Simulation summary

When LiAgCrF6 (C2) (start: HSE06) is calculated with G₀W₀@HSE06, the Eg (G0W0/HSE06) is 2.18 eV, the spin-conserving Eg^dir (G0W0/HSE06) is 2.20 eV and the VBM spin splitting (G0W0, HSE06 starting point) is 1.83 eV.